AlLaRu2Ge2 [No. 99] / PET-OMat-S (machine-learned potential) / energy of formation -0.46 eV/atom
CaYHf8C3N7 (0001) surface [No. 160] / r²SCAN (remark: on the second side of (0001), N next to Ca, H to N) / energy of NH3's fragments side by side in r2SCAN -1.60 eV